Simulation summary

## Cu2SiF8 (C2/m)
HSE06, on the structure from r2SCAN+U+rVV10, of the electrons alone, at long wavelengths results
refractive index: 1.467
birefringence: 0.077

## BaNiAuSn2 (P4/nmm)
r2SCAN results
elastic constant (C11): 117 GPa
elastic constant (C12): 34.4 GPa
elastic constant (C13): 59.0 GPa
elastic constant (C33): 108 GPa
elastic constant (C44): 29.2 GPa
elastic constant (C66): 24.9 GPa

## La2VRh3As4 (P-4m2)
r2SCAN results
shear modulus: 52.0 GPa
Young's modulus: 137 GPa
Poisson ratio: 0.32
density: 8.21 g/cm³
hydrostatic bulk modulus: 128 GPa
universal anisotropy index: 0.12

## ThCr2Si2-type BaRu2As2 (I4/mmm), dilute Al solute
r2SCAN results
remark: it replaces As; with a chemical potential of -1.35 eV for the replaced atom
heat of solution from its element: 0.04 eV

## hexagonal Y3O (No. 182)
r2SCAN results
density of states within about 0.2 eV of the Fermi level: 1.204 states/eV per atom

## trigonal Li2TiI6 (No. 162)
r2SCAN+D3(BJ) results
hole mass (harmonic mean over directions): 0.639 m_e

## tetragonal Ti2Ag (No. 139), neutral silver monovacancy, Ag-rich
r2SCAN results
formation energy: 1.47 eV

## rhombohedral BiFeSc2O6 (No. 146)
r2SCAN+U results
hole mass (in the ab plane): 3.7 m_e
hole mass (along c): 2.8 m_e